First-principles data

[r²SCAN] Ga₂PdBa₂ (C2/m): absorption cross section per unit volume of a small sphere in water from 400 to 700 nm = 26 μm²/μm³, absorption cross section per unit volume of a small sphere in water from 700 to 1350 nm = 6.5 μm²/μm³
[r2SCAN with spin–orbit coupling] SrRh2(SeO3)4 (P2/m), electrons: thermoelectric power (TEP) at 900 K with doping of 1e+18 per cubic centimetre = -802 uV/K, thermoelectric power (TEP) at 900 K with doping of 1e+19 per cubic centimetre = -604 uV/K, thermoelectric power (TEP) at 900 K with doping of 1e+20 per cubic centimetre = -405 uV/K, thermoelectric power (TEP) at 900 K with doping of 1e+21 per cubic centimetre = -207 uV/K
[r2SCAN+U] MnCsF₄ (P4/n), 300 K: κ_ph = 0.93 W/m·K, isotopically pure lattice thermal conductivity = 0.93 W/m·K, lattice thermal conductivity including grain-boundary scattering (100 nm grains) = 0.90 W/m·K, lattice thermal diffusivity = 0.44 mm²/s, C_V = 2.14 MJ/(m³ K), heat-capacity-weighted anharmonic phonon linewidth as a percentage of frequency = 6.6
[r2SCAN+rVV10 with HSE06 band edges] CdO(100)/WSe₂(0001) stack: ΔE_v (CdO relative to WSe₂) = -0.459 eV, ΔE_c (CdO relative to WSe₂) = -0.996 eV
[r2SCAN+U] axinite-(Fe) (Al₂FeCa₂HSi₄BO₁₆): mean atomic volume = 11 Å^3/atom
[r²SCAN] Fe₃Ti₂Zr (P4/mmm): average imaginary part of the interband relative permittivity (800–2500 nm) = 26
[r²SCAN] SnPt₆Ni (P4/mmm): average atomic basin volume of nickel from Bader analysis = 9.9 Å^3, average atomic basin volume of platinum from Bader analysis = 16.6 Å^3, average atomic basin volume of tin from Bader analysis = 13.4 Å^3
[r²SCAN] Ba3Ca2Si2N6 (C2/c): Si a-axis RMS displacement at 298 K = 0.070 Å, RMS atomic displacement (Si, b axis, 298 K) = 0.073 Å, 298 K rms displacement ⟨u_c²⟩^(1/2) of silicon atoms = 0.071 Å, N a-axis RMS displacement at 298 K = 0.095 Å, RMS atomic displacement (N, b axis, 298 K) = 0.094 Å, 298 K rms displacement ⟨u_c²⟩^(1/2) of nitrogen atoms = 0.088 Å
[r2SCAN with HSE06 band edges] AlVO4 (I-4), N on O's site: (0/+1) CTL above the VBM = 1.26 eV, (0/+1) CTL below the CBM = 3.76 eV, (−1/0) CTL above the VBM = 2.95 eV, (−1/0) CTL below the CBM = 2.07 eV
[r2SCAN+rVV10] Bi₂OS₂ (Ibam), arsenic atom occupying a bismuth lattice site (AsBi), 1/12 substitution: substitutional energy = 0.6 eV
[r2SCAN+rVV10] Zn₂EuSb₂ (P3̄m1): product of resistivity and electron mean free path along the least favourable axis = 214 ×10⁻¹⁶ Ω m², spin polarization of the current = 41 %
[r²SCAN] PtSrGe₃ (I4mm), +2.4% [001] uniaxial strain: density of states within about 0.2 eV of the Fermi energy = 0.314 states/eV per atom, strain-induced change in total energy = 3.009 meV atom⁻¹, uniaxial stress (tension positive) = 2.071 GPa